Computed values

Compound  Space group  Method  Modulus of rigidity [GPa]  Modulus of elasticity in tension [GPa]  Transverse contraction ratio  Theoretical density [g/cm3]  Bulk modulus under hydrostatic loading [GPa]  A^U
W₂NiRu  P4/mmm  r2SCAN  132  346  0.31  15.8  305  2.0
SrCaSe₂  P4/nmm  r²SCAN+rVV10  33.4  81.8  0.23  4.21  49.7  0.54